orthorhombic PbSe in No. 63 by rev-vdW-DF2 -> volume of the conventional unit cell (Z = 4) 229.6 Å³